Simulation summary

According to HSE03, MgBeGeSiAs4 (space group I-4) has a lowest optical phonon at the zone centre (negative if imaginary) of 94.35 cm⁻¹.
According to PBEsol, Hf3MgO4 (space group Pm-3m, cubic) (at the lattice parameters of MgHf3N4) has a lowest optical phonon at the zone centre (negative if imaginary) of -324.5 cm⁻¹.
According to r2SCAN, Cd2HgZn2S5 (space group R3m) has a lowest optical phonon at the zone centre (negative if imaginary) of 23.61 cm⁻¹ and a mean lattice thermal conductivity at 300 K of 2.193 W/(m K).
According to PBEsol, ordered In0.2Al0.8P0.6Sb0.4 (space group R3m, rhombohedral) has a lowest optical phonon at the zone centre (negative if imaginary) of 37.38 cm⁻¹, a mean lattice thermal conductivity at 300 K of 17.45 W/(m K), a lattice thermal conductivity across the c axis at 300 K of 21.57 W/(m K) and a mean lattice thermal conductivity at 300 K with a single isotope of each element of 17.57 W/(m K).
According to r2SCAN, ordered Al0.5Ga0.5SbO4 (space group P2, monoclinic) (biaxially strained by +0.5% in the (001) plane) has a lowest optical phonon at the zone centre (negative if imaginary) of 175.6 cm⁻¹, a mean electronic relative permittivity of 3.966 and a long-wavelength refractive index (mean over directions) of 1.992.
According to PET-OMat-S (machine-learned potential), SnGe4C7 (space group P3m1, trigonal) has a lowest optical phonon at the zone centre (negative if imaginary) of -27.02 cm⁻¹.
At the HSE06 level, SnIn2MgAs4 (space group I-42m, tetragonal) (biaxially strained by +1.5% in the (001) plane) shows a lowest optical phonon at the zone centre (negative if imaginary) of 63.98 cm⁻¹.
At the r2SCAN level, WHf4 (space group I4/m, tetragonal) shows a lowest optical phonon at the zone centre (negative if imaginary) of 52.26 cm⁻¹.
At the PBEsol level, Au2Pd3Zr (space group Cmmm, orthorhombic) (biaxially strained by +2% in the (001) plane) shows a lowest optical phonon at the zone centre (negative if imaginary) of 74.23 cm⁻¹.
According to LDA, SnGe4C (space group I-4m2, tetragonal) (at p = 2 GPa) has a lowest optical phonon at the zone centre (negative if imaginary) of 54.43 cm⁻¹.
According to PET-MAD-S 1.6 (machine-learned potential), ordered Ba0.5Ca0.5AgAs (space group P-3m1, trigonal) (biaxially strained by +1% in the (11-20) plane) has a lowest optical phonon at the zone centre (negative if imaginary) of 58.32 cm⁻¹.
According to PET-OMat-S (machine-learned potential), Al2Zn4TiSc (space group P4/mmm, tetragonal) has a lowest optical phonon at the zone centre (negative if imaginary) of -61.56 cm⁻¹.
According to PBEsol, VTiSiC3 (space group P3m1) (at 6 GPa) has a lowest optical phonon at the zone centre (negative if imaginary) of 90.39 cm⁻¹.
At the r2SCAN level, Ga2Cu2ScCa (space group P-3m1, trigonal) shows a lowest optical phonon at the zone centre (negative if imaginary) of 98.41 cm⁻¹.
At the PBEsol level, Al2ZnNiCa (space group I4mm, tetragonal) (at the lattice parameters of SrNiZnAl2) shows a lowest optical phonon at the zone centre (negative if imaginary) of 113.1 cm⁻¹.
At the PBEsol level, SiO2 (space group I-42d, tetragonal) shows a lowest optical phonon at the zone centre (negative if imaginary) of 130.8 cm⁻¹, a mean lattice thermal conductivity at 300 K of 10.62 W/(m K), a lattice thermal conductivity across the c axis at 300 K of 10.98 W/(m K), a lattice thermal conductivity along the c axis at 300 K of 9.904 W/(m K) and a mean lattice thermal conductivity at 300 K with a single isotope of each element of 10.64 W/(m K). In the lab, SiO2 (amorphous, fused quartz) shows a thermal conductivity of 1.38 W/(m K) (300 K). In the lab, SiO2 (phase not stated) shows a thermal conductivity of 6.21 W/(m K) (single crystal, in the basal plane, 300 K) and a thermal conductivity of 10.7 W/(m K) (single crystal, along c, 298 K, crystalline silica, polymorph not named).